DFT results

Calculations on zinc-blende SiGe [F-43m] with PET-OMat-S (machine-learned potential) yield a conventional cell volume of 175.6 Å³ and a number of formula units Z of 4.